Simulation summary

Calculations on tetragonal Ca4La4IrRu [I4/mmm] with HSE06 (remark: doubtful: the cell and its end members may not have kept one structure) yield a ΔH_mix relative to Ca2La2Ru (P4/mmm) and Ca2La2Ir (P4/mmm) of 5.169 meV per atom.